DFT results

Calculations on AlCuCa [P$\bar{6}$2m, No. 189] with DFT-r2SCAN yield a volume of the conventional unit cell of 177.8 Å³, a number of atoms in the cell of 9 and a volume per atom of 19.76 Å³.
With r²SCAN+D3(BJ), we obtain for Ta$_{3}$ZrSi$_{3}$GeTe$_{4}$ [Cm, No. 8] a volume of the conventional unit cell (24 atoms) of 514.3 Å³.